antiperovskite tetrairon nitride was studied in BEEF-vdW, where its total magnetic moment equals 10.27 μB/formula unit.
Within BLYP, tetragonal lead iron tantalate (space group P4/mmm, tetragonal) (remark: not the ground state) is found to have a total magnetic moment of 3.81 μB/formula unit.